Calculated properties

r2SCAN+rVV10 predicts that VU2Rb2S6 in C2/m, no. 12 has an enthalpy of formation of -1.65 eV per atom.

DFT-r2SCAN gives Zn2Ni2Co2ZrHf in P-4m2, no. 115 (remark: doubtful: it includes the strain energy of another functional's geometry) an enthalpy of formation of -0.29 eV per atom.

r2SCAN+rVV10 gives Al2GaCo in Cmcm, no. 63 an enthalpy of formation of -0.23 eV per atom.

DFT-r2SCAN predicts that SnNiPt2 in P4/mmm, no. 123 has an enthalpy of formation of -0.35 eV per atom.